Computed values

| crystal | symmetry | case | method | result |
|---|---|---|---|---|
| orthorhombic KLaHf$_{2}$O$_{6}$ | Pmm2 | - | SevenNet-l3i5 (machine-learned potential) | lowest optical phonon at the zone centre (negative if imaginary) 42.69 cm⁻¹ |
| rock-salt LaSe | Fm$\bar{3}$m | +1.5% biaxial strain in the (001) plane | PBEsol | lowest optical phonon at the zone centre (negative if imaginary) 172.8 cm⁻¹ |
| rhombohedral ZnCS$_{3}$ | R$\bar{3}$c | - | MACE-MPA-0 (machine-learned potential) | lowest optical phonon at the zone centre (negative if imaginary) -34.68 cm⁻¹ |
| cubic perovskite CsHgF3 | Pm-3m | at 10 GPa | PBEsol | lowest optical phonon at the zone centre (negative if imaginary) -28.80 cm⁻¹ |
| rhombohedral Y$_{2}$ScAlN$_{4}$ | R$\bar{3}$m | - | PBEsol | lowest optical phonon at the zone centre (negative if imaginary) 104.0 cm⁻¹; mean lattice thermal conductivity at 300 K 6.748 W/(m K); lattice thermal conductivity across the c axis at 300 K 7.290 W/(m K); lattice thermal conductivity along the c axis at 300 K 5.665 W/(m K); mean lattice thermal conductivity at 300 K with a single isotope of each element 6.749 W/(m K) |
| trigonal HfZrCN | P3m1 | - | r2SCAN | lowest optical phonon at the zone centre (negative if imaginary) 159.2 cm⁻¹; resistivity from phonons at 300 K (in the basal plane) 38.40 μΩ cm; resistivity from phonons at 300 K (along c) 19.97 μΩ cm; electron-phonon coupling constant λ 0.553; electrons' mean free path at 300 K 5.484 nm |
| hexagonal ordered Si$_{0.5}$Sn$_{0.5}$ | P6$_{3}$mc | +0.75% biaxial strain in the (0001) plane | PBEsol | lowest optical phonon at the zone centre (negative if imaginary) 46.19 cm⁻¹ |
| K2Te | Fm-3m | - | PBEsol | lowest optical phonon at the zone centre (negative if imaginary) 107.1 cm⁻¹; mean electronic relative permittivity 3.546; long-wavelength refractive index (mean over directions) 1.883; birefringence (extraordinary less ordinary index) 0.000 |
| rhombohedral InSbSe$_{2}$Te | R3m | - | PBE+D3(BJ) | lowest optical phonon at the zone centre (negative if imaginary) 45.83 cm⁻¹ |
| trigonal TaMo$_{2}$CN$_{2}$ | P3m1 | - | PET-MAD-S 1.6 (machine-learned potential) | lowest optical phonon at the zone centre (negative if imaginary) 126.7 cm⁻¹ |
| CaCu5-type SrCu$_{5}$ | P6/mmm | - | PET-OMAD-S (machine-learned potential) | lowest optical phonon at the zone centre (negative if imaginary) 74.77 cm⁻¹ |
| zinc-blende BeS | - | +3% uniaxial strain along [111] | PBEsol | lowest optical phonon at the zone centre (negative if imaginary) 541.9 cm⁻¹ |